r2SCAN+rVV10 shifted to the HSE06 gap predicts that monoclinic PO$_{2}$ in P2$_{1}$/m has a refractive index at 589 nm at 31° to the c axis of 1.70, a 589 nm refractive index along an indicatrix axis inclined at 30° to a of 1.78 and a refractive index n along [010] at λ = 589 nm of 1.92.
r²SCAN gives a neutral Ba vacancy in BaPt2 in Fd-3m (Ba-rich) an unrelaxed E$_{form}$ of 2.59 eV and a net magnetic moment change Δμ of 0.0 μB.
r2SCAN + SOC predicts that electron carriers in rhombohedral PtMgSr$_{3}$O$_{6}$ in R$\bar{3}$c (remark: The electrons are so heavy that they may hop rather than move in bands, which the calculation assumes) has a Seebeck coefficient at 900 K and a carrier concentration of 1e+18 cm⁻³ of -880 uV/K, a Seebeck coefficient at 900 K and a carrier concentration of 1e+19 cm⁻³ of -682 uV/K, a Seebeck coefficient at 900 K and a carrier concentration of 1e+20 cm⁻³ of -484 uV/K and a Seebeck coefficient at 900 K and a carrier concentration of 1e+21 cm⁻³ of -284 uV/K.
HSE predicts that triclinic Ni$_{12}$PtFeCo$_{4}$ in P$\bar{1}$ (-2% [100] uniaxial strain) has a net magnetization of 1.15 Bohr magnetons per atom.